| crystal | symmetry | method | result |
|---|---|---|---|
| Na(H2SeO3)(HSeO3) | Pc | r2SCAN shifted to the HSE06 gap | real part of the refractive index for E ∥ b at 589 nm 1.64; refractive index for 589 nm light polarised at an angle of 3° to the a-axis 1.75; n (λ = 589 nm, E nearly ⊥ ab) 1.79 |
| TlCuCl2F | I4/mcm | r2SCAN shifted to the HSE06 gap | refractive index for 589 nm light polarised normal to the c axis 2.26; real part of the refractive index for E ∥ c at 589 nm 2.40 |
| Na2FeTeO6 | R3 | r2SCAN+U shifted to the HSE06 gap | refractive index for 589 nm light polarised normal to the c axis 2.03; real part of the refractive index for E ∥ c at 589 nm 2.02 |
| Ag3ScF6 | P6322 | r2SCAN shifted to the HSE06 gap | refractive index for 589 nm light polarised normal to the c axis 1.66; real part of the refractive index for E ∥ c at 589 nm 1.65 |
| Ba3HfTa4O15 | Pc | r2SCAN shifted to the HSE06 gap | real part of the refractive index for E ∥ c at 589 nm 2.12; real part of the refractive index for E ∥ b at 589 nm 2.12; refractive index for 589 nm light polarised parallel to the a-axis 2.15 |
| K2NaCdBr5 | Cmc21 | r2SCAN+rVV10 shifted to the HSE06 gap | refractive index for 589 nm light polarised parallel to the a-axis 1.79; real part of the refractive index for E ∥ b at 589 nm 1.81; real part of the refractive index for E ∥ c at 589 nm 1.82 |
| FrLiF2 | C2/c | r2SCAN shifted to the HSE06 gap with spin–orbit coupling | n at 589 nm along the indicatrix axis 5° from the crystallographic c axis 1.55; principal refractive index at 589 nm (axis close to the bc-plane normal) 1.56; real part of the refractive index for E ∥ b at 589 nm 1.56 |
| BaAuTeF | P4/nmm | r2SCAN+rVV10 shifted to the HSE06 gap | refractive index for 589 nm light polarised normal to the c axis 3.26; real part of the refractive index for E ∥ c at 589 nm 2.83 |
| BeBrCl | Ima2 | r2SCAN+rVV10 shifted to the HSE06 gap | refractive index for 589 nm light polarised parallel to the a-axis 1.77; real part of the refractive index for E ∥ b at 589 nm 1.73; real part of the refractive index for E ∥ c at 589 nm 1.73 |
| Sr2PtN2 | I4/mmm | r2SCAN shifted to the HSE06 gap | refractive index for 589 nm light polarised normal to the c axis 3.32; real part of the refractive index for E ∥ c at 589 nm 5.69 |
| skutterudite Sn3Ir2S3 | - | r2SCAN shifted to the HSE06 gap | refractive index for 589 nm light polarised normal to the c axis 4.06; real part of the refractive index for E ∥ c at 589 nm 4.17 |
| RbAgThTe3 | Cmcm | r2SCAN+rVV10 shifted to the HSE06 gap | refractive index for 589 nm light polarised parallel to the a-axis 3.23; real part of the refractive index for E ∥ b at 589 nm 2.88; real part of the refractive index for E ∥ c at 589 nm 3.20 |
| CaNiSc4O8 | R3m | r2SCAN+U shifted to the HSE06 gap | refractive index for 589 nm light polarised normal to the c axis 1.98; real part of the refractive index for E ∥ c at 589 nm 1.95 |
| RbAmO2 | R-3m | r2SCAN shifted to the HSE06 gap | refractive index for 589 nm light polarised normal to the c axis 2.51; real part of the refractive index for E ∥ c at 589 nm 1.96 |
| Pr3ReO7 | Cmcm | r2SCAN shifted to the HSE06 gap | refractive index for 589 nm light polarised parallel to the a-axis 1.85; real part of the refractive index for E ∥ b at 589 nm 2.04; real part of the refractive index for E ∥ c at 589 nm 2.47 |
| C11H16N2O3 | P-1 | r2SCAN+rVV10 shifted to the HSE06 gap | refractive index for 589 nm light polarised at an angle of 23° to the b-axis 1.58; refractive index for 589 nm light polarised at an angle of 15° to the a-axis 1.77; n at 589 nm along the indicatrix axis 24° from the crystallographic c axis 1.92 |